r²SCAN+rVV10 gives tetragonal Ta2CO [P4/mmm, tetragonal] a conventional cell volume (4 atoms) of 44.05 Å³ and a volume per atom of 11.01 Å³.
r²SCAN+rVV10 gives spinel Ho2MgSe4 a cell volume V (Z = 8) of 1531 Å³.
CHGNet 0.3.0 (machine-learned potential) predicts that rhombohedral La2FeScO6 [R-3, rhombohedral] (remark: not the ground state) has a cell volume (hexagonal axes, Z = 3) of 389.5 Å³.
r²SCANh predicts that cubic AgZn7In16O32 [P-43m, cubic] has a unit-cell volume of 712.9 Å³ and a number of atoms in the cell of 56.
PBEsol predicts that orthorhombic CsPbI2Br [Pnma, orthorhombic] has a volume of the conventional unit cell (Z = 4) of 877.8 Å³.
PBE gives Lu(OH)F2 [Pnma] a cell volume of 216.4 Å³, a number of atoms in the cell of 20 and a volume per atom of 10.82 Å³.
MACE-MPA-0 (machine-learned potential) gives cubic TiVFeCo [F-43m, cubic] a cell volume V (Z = 4) of 199.6 Å³.
SevenNet-0 (machine-learned potential) predicts that NaSn2 [Fd-3m] has a volume of the conventional unit cell (Z = 16) of 1478 Å³.
optB86b-vdW predicts that orthorhombic SrCaSi [Pnma, orthorhombic] has a volume of the unit cell (Z = 4) of 353.5 Å³.
PET-OMat-S (machine-learned potential) predicts that rhombohedral Ga5N2Sb3 [R3m, rhombohedral] has a unit cell volume (hexagonal axes, Z = 3) of 661.3 Å³.
MACE-MPA-0 (machine-learned potential) predicts that orthorhombic NbSi [Cmmm, orthorhombic] has a unit-cell volume (4 atoms) of 63.24 Å³ and a volume per atom of 15.81 Å³.
r2SCAN gives triclinic Sc2HfZr2Co2 [P1, triclinic] a unit cell volume (Z = 2) of 271.6 Å³.